| Compound | Functional | Remark | Harmonic specific heat at 500 K [J g⁻¹ K⁻¹] | Harmonic specific heat at 600 K [J g⁻¹ K⁻¹] |
|---|---|---|---|---|
| amorphous Co63B19Fe13Cr5 | r2SCAN meta-GGA | a learned potential made the glass | 0.480 | 0.488 |
| amorphous Nb18.7Ti6Si2.1Te3.3O69.8 | r2SCAN+rVV10 | a learned potential made the glass | 0.600 | 0.623 |